Simulation summary

CsPd2Cl8 in P2/m, #10 by r2SCAN+rVV10 -> reflectivity for light of wavelength 450 nm 30 %, reflectivity for light of wavelength 550 nm 36 %, reflectivity for light of wavelength 633 nm 34 %, reflectivity for light of wavelength 650 nm 34 %
In4S3 in Cmc21, temperature: 600, bands: hse06, carriers: holes, doping: 19 by AMSET without the carriers' screening of phonons (r2SCAN's bands fitted to HSE06's, with spin-orbit coupling) -> p-type Seebeck coefficient S (10¹⁹ cm⁻³, 600 K, AMSET) 325 μV K⁻¹, p-type PF_max (AMSET, 600 K) 6.6 μW/(cm K²), maximum p-type power factor along the best axis at 600 K from AMSET 11.7 μW/(cm K²), AMSET peak σS² along the most favorable axis divided by σS² along the least favorable axis at equal p-type doping and 600 K 10.8, p-type zT_max at 600 K for an assumed κ_lat 0.26
BaAs in P-62m, #189 by r2SCAN meta-GGA -> non-SOC r2SCAN band gap 0.62 eV
In2GeF4 in I4/mmm, #139 by HSE06 hybrid DFT -> calculated Eg 1.45 eV
LiCl(001) with a Ru(0001) overlayer by r2SCAN+rVV10 (remark: this method failed a lab check: a work of adhesion's change between two substrates) -> ideal work of separation 0.52 J/m², work of adhesion Wad (at most 2γ_metal) 0.52 J/m², θc 147 °
Pa2O4F in R-3m, #166 by r2SCAN meta-GGA -> ⟨V_Bader⟩(Pa) 15.8 Å^3, ⟨V_Bader⟩(O) 12.9 Å^3, ⟨V_Bader⟩(F) 15.3 Å^3
lead titanate (PbTiO3) in R-3c, #167 by r2SCAN shifted to the HSE06 gap -> calculated absorption onset energy minus bandgap 0.63 eV, photon energy hν at the 10 per micron onset of direct absorption 3.87 eV, 589 nm absorption coefficient due to k-conserving transitions 0.00 per μm, theoretical maximum power conversion efficiency of a 0.5 μm thick solar cell from direct absorption 2.5 %
NaLiMgO2 in P3m1, #156 by r2SCAN meta-GGA -> density-of-states mass of conduction electrons 0.41 m_0, effective density of states in the conduction band at 300 K 6.7e+18 per cm³, energy separation between the two lowest conduction bands 4.66 eV, hole effective mass mh* 3.3 m_0, effective hole mass for density of states calculations 8.5 m_0, Nv at 300 K 6.3e+20 per cm³
Ba2PmPaS6 in P21/c, #14 by r2SCAN+rVV10 shifted to the HSE06 gap -> n(0) 2.37, optical permittivity ε_opt 5.62, n at 589 nm 2.53, Δn(λ → ∞) 0.016, 589 nm birefringence 0.020, Abbe number 10
Sr3Zn2Ge2 in C2/m, #12 by r2SCAN meta-GGA -> avg. Bader charge (Sr) 1.33 e, avg. Bader charge (Zn) -0.55 e, avg. Bader charge (Ge) -1.44 e
La(SO4)Cl in P21/c, #14 by r2SCAN meta-GGA -> density-of-states mass of conduction electrons 47 m_0, effective density of states in the conduction band at 300 K 8.2e+21 per cm³, energy separation between the two lowest conduction bands 0.00 eV, hole effective mass mh* 2.7 m_0, effective hole mass for density of states calculations 4.1 m_0, Nv at 300 K 2.1e+20 per cm³
HfSnS2Te2 in Cm, #8 by DFT (PBEsol) -> DOS within ~0.4 eV of EF 0.324 states/eV per atom
olivine manganese orthogermanate by r2SCAN+U -> rms displacement of Mn along the a axis at 298 K 0.092 Å, root-mean-square displacement of manganese atoms along b at 298 K 0.085 Å, rms displacement of Mn along c at 298 K 0.081 Å, rms displacement of Ge along the a axis at 298 K 0.076 Å, root-mean-square displacement of germanium atoms along b at 298 K 0.076 Å, rms displacement of Ge along c at 298 K 0.060 Å
ZrMnIrSn in F-43m, #216, cell parameters taken from TiMnIrSn by DFT-LDA -> magnetic moment per atom 0.00 μB per atom
LuNiGa4 in Cmcm, #63 by r2SCAN meta-GGA -> elastic tensor component C11 173 GPa, elastic tensor component C12 52.4 GPa, elastic tensor component C13 87.9 GPa, elastic tensor component C22 202 GPa, elastic tensor component C23 62.5 GPa, elastic tensor component C33 146 GPa
chromium(II) iodide (CrI2) in C2/m, #12 by r2SCAN+U+rVV10 -> elastic tensor component C46 -0.7 GPa
HoGaO3 in Pnma by r2SCAN meta-GGA (remark: without LO-TO splitting) -> highest optical phonon frequency at Γ 680 cm-1
rock-salt lead polonide by HSE06 + spin-orbit coupling -> intrinsic S at T = 300 K (DOS scattering model) 26 μV K⁻¹, intrinsic S at T = 600 K (DOS scattering model) 2 μV K⁻¹, intrinsic S at T = 900 K (DOS scattering model) -10 μV K⁻¹
Cu3SnBr2F6 in C2/m, 119Sn Mössbauer spectrum by r2SCAN meta-GGA -> Sn isomer shift relative to CaSnO3 or SnO2 -0.16 mm/s, Sn quadrupole splitting 1.00 mm/s, main component Vzz of the EFG tensor at Sn -12.0 ×10²¹ V/m², EFG asymmetry (Sn) 0.06
NaTi3S6 in R-3, #148 by r2SCAN meta-GGA -> calculated Eg 0.00 eV
GdVO4 in I41/a by r2SCAN meta-GGA -> largest on-site spin moment (sphere-integrated) 6.89 μB
HfCo2Si2 in I4/mmm, #139 by r2SCAN meta-GGA -> particle elongation (Gibbs–Wulff construction) 1, flatness of the equilibrium crystal shape 1.291, Wulff area ratio A_{hkl}/A_total for the dominant form 42 %, weighted surface energy γ̄ (Wulff shape) 2.31 J/m², E_form (5 nm NP) -0.448 eV atom⁻¹, degree of sphericity of the equilibrium crystal habit 0.94
Ag2Cu2Cl5 in P21/m, #11 by HSE06 hybrid DFT -> calculated Eg 1.30 eV
Sr2CaPd4Sn3 in P-4m2, #115 by r2SCAN meta-GGA -> g(EF) 0.56 per eV per atom